Simulation summary

Calculations on pyroxene-type iron metagermanate with PET-OMat-S (machine-learned potential) yield a unit cell volume (40 atoms) of 476.8 Å³.
Calculations on GeSnO₃ in R3̄ with HSE06 yield a volume of the conventional unit cell (hexagonal axes) of 508.2 Å³ and a number of formula units Z of 6.
Calculations on the hafnium tungsten oxide Hf₇W₆O₃₀ in P3 with vdW-DF3-opt1 yield a cell volume of 585.9 Å³, a number of atoms in the cell of 43 and a volume per atom of 13.63 Å³.
With PBE, we obtain for Ca2ScNbO6 in P4/mmm a unit cell volume (Z = 1) of 132.2 Å³.
With PBEsol, we obtain for rocksalt hafnium nitride a volume of the conventional unit cell of 90.52 Å³ and a number of formula units Z of 4.
Calculations on LaBiO₂Se in I4₁/amd with r2SCAN yield a unit cell volume of 788.0 Å³ and a number of formula units Z of 8.
With r2SCAN+rVV10, we obtain for the lead tungsten oxide Pb₃WO₆ in R3 a cell volume (hexagonal axes) of 460.2 Å³, a number of atoms in the cell of 30 and a volume per atom of 15.34 Å³.
With PBEsol, we obtain for RuGa₂ intermetallic in Fddd a unit cell volume of 335.0 Å³ and a number of formula units Z of 8.
With PBEsol, we obtain for NaCl-type magnesium telluride a conventional cell volume of 206.0 Å³ and a number of formula units Z of 4.
With optB88-vdW, we obtain for LaPdAl intermetallic in P6̄m2 a cell volume of 71.49 Å³ and a number of atoms in the cell of 3.
Calculations on BaPdPb3 in Fmm2 with MACE-MPA-0 (machine-learned potential) yield a cell volume V (Z = 4) of 619.6 Å³ and a volume per atom of 30.98 Å³.
With r2SCAN, we obtain for Sc₅Al₄ intermetallic in P6₃/mcm a cell volume (18 atoms) of 367.7 Å³.
With PBEsol, we obtain for α-lithium aluminate in R3̄m a conventional cell volume (hexagonal axes, 12 atoms) of 96.55 Å³.
With r2SCAN, we obtain for ThRh₂Cd intermetallic in P4/mmm a conventional cell volume of 75.92 Å³ and a number of atoms in the cell of 4.
With r2SCAN, we obtain for the lanthanum indium oxide LaInO in P4/nmm a unit-cell volume (Z = 2) of 143.4 Å³.
Calculations on IrFe₅ intermetallic in C2/m with PBEsol yield a conventional cell volume (Z = 2) of 127.5 Å³ and a volume per atom of 10.62 Å³.
With HSE06, we obtain for WC-type molybdenum phosphide a unit cell volume of 28.16 Å³, a number of atoms in the cell of 2 and a volume per atom of 14.08 Å³.
With r2SCAN, we obtain for the sodium molybdenum sulfide NaMo₃S₆ in P6₃22 a cell volume of 403.2 Å³ and a number of formula units Z of 2.
With PET-OMat-S (machine-learned potential), we obtain for NiAu₂CuSn₂ intermetallic in Immm a volume of the unit cell (12 atoms) of 218.8 Å³ and a volume per atom of 18.23 Å³.
With PBE+D3(BJ), we obtain for Mo2S3Se in R3m a cell volume (hexagonal axes) of 319.4 Å³ and a number of formula units Z of 3.
Calculations on CaFe2SiC in Cmcm with r2SCAN yield a volume of the unit cell (20 atoms) of 270.8 Å³ and a volume per atom of 13.54 Å³.
Calculations on SnGeS3 in P21/c with r2SCAN+rVV10 yield a unit cell volume of 487.7 Å³ and a number of atoms in the cell of 20.
With r2SCAN, we obtain for SrRhAl₅ intermetallic in P4/mmm a volume of the conventional unit cell (7 atoms) of 135.0 Å³ and a volume per atom of 19.28 Å³.
Calculations on the rubidium sodium nickel fluoride Rb₂NaNiF₆ in I4/mmm with r2SCAN+U yield a unit-cell volume of 289.4 Å³, a number of atoms in the cell of 20 and a volume per atom of 14.47 Å³.
With PBEsol, we obtain for Ga₃AlPSb₃ in R3m a cell volume (hexagonal axes) of 636.5 Å³ and a number of atoms in the cell of 24.
With r2SCAN+rVV10, we obtain for Ge₂TaSe₄ in P3m1 a cell volume V of 628.9 Å³ and a number of formula units Z of 4.
With PBE, we obtain for spinel cadmium chromium selenide in Fd3̄m a unit-cell volume (Z = 8) of 1283 Å³.
Calculations on Ir₂NiPtCu₆ intermetallic in Pm with PBEsol yield a cell volume V of 123.7 Å³ and a number of atoms in the cell of 10.
With PET-OMAD-S (machine-learned potential), we obtain for the barium hafnium oxide Ba₂HfO₄ in I4/mmm a cell volume V (14 atoms) of 229.6 Å³ and a volume per atom of 16.40 Å³.
Calculations on K4HgO2F2 in I4/mmm with r2SCANh yield a volume of the conventional unit cell of 360.5 Å³ and a number of formula units Z of 2.
With GFN1-xTB (tight binding), we obtain for W₂S₃Se in Pmm2 a volume of the unit cell (12 atoms) of 209.5 Å³.
Calculations on SbB₃O₆ in C2 with r2SCAN+rVV10 yield a unit cell volume of 213.6 Å³ and a number of atoms in the cell of 20.